First-principles data

Sr$_2$CoCuN [P4/mmm]
functional: r2SCAN
EFG asymmetry parameter η at the Cu site: 0.00
unsigned quadrupole coupling constant (QCC) of Cu: 5.69 MHz
highest-frequency Cu NQR line: 2.85 MHz
EFG V$_{zz}$ (N): -2.56 ×10²¹ V/m²
EFG asymmetry parameter η at the N site: 0.00
unsigned quadrupole coupling constant (QCC) of N: 1.27 MHz

Ca$_2$AgIn$_7$ [P$\bar{4}$m2]
functional: r2SCAN
resistivity–mean free path product along the worst axis: 91.2 ×10⁻¹⁶ Ω m²

MoAlP [P4/nmm]
functional: r2SCAN
mass per unit volume: 6.09 g/cm³
energy above the convex hull of competing phases: 94 meV per atom
atomization energy per atom: 4.71 eV atom⁻¹
DOS at E$_F$: 0.06 per eV per atom

SrCrO4 [I41/a], Sr vacancy
functional: HSE06
(0/2−) level relative to the valence band maximum: 1.48 eV
(0/2−) level's depth below the conduction band minimum: 2.37 eV

CaIn$_2$F$_8$ [C2/m], Ca$_{\mathrm{In}}$
functional: r2SCAN with HSE06 band edges
remark: further charges may be stable
full width at half maximum of the emission band at room temperature for electron capture at charge 0: 1.01 eV

Ca4SeSF4 [C2/m]
functional: r2SCAN
remark: without LO-TO splitting
highest Γ-point phonon frequency: 325 cm⁻¹

Os$_2$NBr$_8$ [P$\bar{1}$]
functional: r2SCAN+rVV10
hole effective mass along a direction 17° from [1$\bar{1}$0]: 1.3 m0
hole effective mass along a direction 10° from [10$\bar{1}$]: 2.7 m0
hole effective mass along a direction 4° from [111]: 9.0 m0

MgBeH$_4$ [I4$_1$/amd]
functional: r2SCAN shifted to the HSE06 gap
photon energy at which the direct absorption coefficient reaches 1 μm⁻¹: 5.79 eV
computed onset–gap separation (E$_{onset}$ − E$_{gap}$): 0.72 eV
photon energy at which the direct absorption coefficient reaches 10 μm⁻¹: 6.16 eV
α$_{dir}$(589 nm): 0.00 per μm
ideal solar cell efficiency for a 0.5 μm thick absorber with direct absorption only: 0.0 %

LiTiTe2 [P-3m1]
functional: r2SCAN
resistivity–mean free path product along the worst axis: 250 ×10⁻¹⁶ Ω m²
spin polarization P of the electric current: 100 %

BaCaSi(100) [Pnma], top layer Ba, then Ca
functional: r2SCAN
isotropic surface stress f (tensile positive): 1.0 N/m

ZnPtTeO$_6$ [P$\bar{3}$1c], holes in the valence band
functional: r2SCAN + SOC
S at carrier concentration 1e+18 cm⁻³ and T = 300 K: 787 μV/K
S at carrier concentration 1e+19 cm⁻³ and T = 300 K: 589 μV/K
S at carrier concentration 1e+20 cm⁻³ and T = 300 K: 390 μV/K
S at carrier concentration 1e+21 cm⁻³ and T = 300 K: 191 μV/K

YAg$_2$Zn$_3$ [P6/mmm]
functional: r2SCAN
intraband plasma frequency: 5.36 eV
rms band velocity at the Fermi level: 6.74 ×10⁵ m/s
interconnect figure of merit ρλ: 12.7 ×10⁻¹⁶ Ω m²
lowest plasma frequency ω$_p$: 4.98 eV
largest principal value of ω$_p$: 6.06 eV
ρλ along the most favorable axis: 10.9 ×10⁻¹⁶ Ω m²

BiTaO$_4$ [C2/c]
functional: r2SCAN + SOC
valence-band spin splitting: 0.00 meV
α (VB spin splitting): 0.00 eV Å
conduction-band spin splitting: 0.00 meV
CB spin-splitting coefficient α: 0.00 eV Å

Pt$_2$TiO$_6$(110) [P4$_2$/mnm]
functional: r2SCAN+U
surface energy per unit area: 1.4 J/m2

Hf$_2$CuAl$_3$(11$\bar{2}$3) [R$\bar{3}$m]
functional: r2SCAN+rVV10
surface energy per unit area: 2.2 J/m2

CaCuP [P6$_3$/mmc]
functional: r2SCAN
rms displacement of Ca along c at 298 K: 0.085 Å
square root of the mean-square displacement (MSD) of Ca along an axis normal to c at 298 K: 0.088 Å
rms displacement of Cu along c at 298 K: 0.095 Å
square root of the mean-square displacement (MSD) of Cu along an axis normal to c at 298 K: 0.082 Å
rms displacement of P along c at 298 K: 0.099 Å
square root of the mean-square displacement (MSD) of P along an axis normal to c at 298 K: 0.073 Å

BaLaNO [R3m]
functional: r2SCAN+rVV10
average electron effective mass: 0.64 m0

Sb$_2$AsSe$_2$ [C2/m]
functional: ensemble Monte Carlo (on r2SCAN's valleys corrected by HSE06)
electron peak velocity v$_{peak}$: 0.92 10⁷ cm/s
field strength at which the electron drift velocity rises to 90% of its maximum: 19 kV/cm
Monte Carlo electron mobility along the field: 590 cm2/V·s
average electron velocity over the first 50 nm at 100 kV/cm: 1.60 10⁷ cm/s

β-RbCuC$_2$
functional: HSE06
bulk modulus K: 30 GPa

Ga7AlP8 [F-43m], Be on Ga's site
functional: a hydrogen-like model (on r2SCAN's band mass)
remark: a hydrogen-like estimate
acceptor CTL w.r.t. VBM: 0.07 eV
ionization energy of the deepest defect level, measured from the nearer band edge: 0.07 eV

Pb$_2$GeTeSe$_2$ [P3m1]
functional: r2SCAN+rVV10
mean atomic volume: 28 Å³ per atom

β-MoB, +2.4% biaxial strain in the (100) plane
functional: WC
computed energy band gap: 0.0 eV
experimental value: unstrained MoB (β, Cmcm): band gap 0 eV (metallic, no gap)

Hf2IrPd [Cmcm]
functional: r2SCAN
formation energy from the elements: -0.9 eV atom⁻¹

InGa$_3$Al$_2$P$_4$As$_2$ [Cm]
functional: r2SCAN
average electron effective mass: 0.13 m0